HSE06 gives FeNi4 (space group #87) an electronic DOS in a window of about ±0.2 eV centered on the Fermi energy of 0.335 states/eV per atom, a spin polarisation near the Fermi level of -37.36 % and a largest on-site spin moment of 3.478 μB.

MS1 predicts that CoNi2Zn (space group #123) has an electronic DOS in a window of about ±0.2 eV centered on the Fermi energy of 0.645 states/eV per atom, an average Fermi velocity of 3.786 10⁵ m/s, a spin polarisation near the Fermi level of -52.37 % and a largest on-site spin moment of 2.023 μB.

HSE06 gives Mo3Co4Sn2 (space group P-3m1) (+1.12% shear strain between [1-100] and [0001]) an electronic DOS in a window of about ±0.2 eV centered on the Fermi energy of 0.379 states/eV per atom, a spin polarisation near the Fermi level of 32.40 %, a largest on-site spin moment of 1.857 μB, an E_strain of 0.436 meV atom⁻¹ and a shear stress τ of 0.858 GPa.

LDA predicts that Mg2Ir3Zn3 (space group #38) has an electronic DOS in a window of about ±0.2 eV centered on the Fermi energy of 0.504 states/eV per atom.

HSE06 gives BaPtZnIn (space group R3m) an electronic DOS in a window of about ±0.2 eV centered on the Fermi energy of 0.399 states/eV per atom and an average Fermi velocity of 5.626 10⁵ m/s.

HSE06 predicts that the (11-20) surface of PtNiO2 (space group R-3m) (4.3 Å film) (remark: not the ground state) has an electronic DOS in a window of about ±0.2 eV centered on the Fermi energy of 0.132 states/eV per atom, a spin polarisation near the Fermi level of 54.71 % and a largest on-site spin moment of 1.546 μB.

HSE06 predicts that the (110) surface of Ta3Ru2Al (space group P4/mmm) (8.4 Å film) has an electronic DOS in a window of about ±0.2 eV centered on the Fermi energy of 0.441 states/eV per atom.

v2-sregTM predicts that FeMn3Ni3 (space group R3m) (+1.6% uniaxial strain along [0001], other dimensions held) has an electronic DOS in a window of about ±0.2 eV centered on the Fermi energy of 1.548 states/eV per atom.